| crystal | symmetry | system | method | result | experiment |
|---|---|---|---|---|---|
| VNbO2F6 | Amm2 | - | r2SCAN+rVV10 | crystallographic density Dx 3.89 g/cc; E_hull (compound itself excluded from the hull) 9 meV atom⁻¹; cohesive energy (E_coh) 5.35 eV atom⁻¹ | - |
| ZrS2 (zirconium sulfide) | P63mc | - | hybrid DFT (HSE06) | computed smallest direct band-gap energy Eg,dir 2.42 eV | - |
| TlBiS2 (thallium bismuth sulfide) | R-3m | - | DFT (r2SCAN) | electron effective mass 0.21 m_e | - |
| Si | I-42d | spin-unpolarized | DFT-PBE | crystallographic density Dx 2.32 g/cc; cohesive energy (E_coh) 4.23 eV atom⁻¹ | Si (Fd-3m): cohesive energy 4.63 eV per atom (experimental); Si (cubic, Fd-3m): density 2.33 g/cm³ (298 K) |